Pd2HfGa (Pmmn) / r2SCAN / reflectivity (450 nm): 49 % / reflectivity (550 nm): 51 % / reflectivity (633 nm): 51 % / reflectivity (650 nm): 51 %
intermetallic Ta₃Ru₅ (Cmmm, no. 65) / r2SCAN / reflectivity (450 nm): 58 % / reflectivity (550 nm): 56 % / reflectivity (633 nm): 54 % / reflectivity (650 nm): 53 %
Y₂In₃Ge (yttrium indium germanide) (Pmm2, no. 25) / r2SCAN / reflectivity (450 nm): 56 % / reflectivity (550 nm): 58 % / reflectivity (633 nm): 59 % / reflectivity (650 nm): 59 %
Sr₂Pt₄Si₃Sb (P4̄m2, no. 115) / r2SCAN / reflectivity (450 nm): 54 % / reflectivity (550 nm): 56 % / reflectivity (633 nm): 63 % / reflectivity (650 nm): 64 %
intermetallic BaIrAl₉ (P6₃/mmc, no. 194) / r2SCAN / reflectivity (450 nm): 62 % / reflectivity (550 nm): 63 % / reflectivity (633 nm): 62 % / reflectivity (650 nm): 62 %
intermetallic Sr₂PtGa₃ (Pmm2, no. 25) / r2SCAN / reflectivity (450 nm): 43 % / reflectivity (550 nm): 52 % / reflectivity (633 nm): 59 % / reflectivity (650 nm): 59 %
intermetallic La₂YCoBi (P4/mmm, no. 123) / r2SCAN+rVV10 / reflectivity (450 nm): 44 % / reflectivity (550 nm): 46 % / reflectivity (633 nm): 48 % / reflectivity (650 nm): 48 %
intermetallic V₅Mo₄Al (P4/mmm, no. 123) / r2SCAN / reflectivity (450 nm): 55 % / reflectivity (550 nm): 59 % / reflectivity (633 nm): 59 % / reflectivity (650 nm): 60 %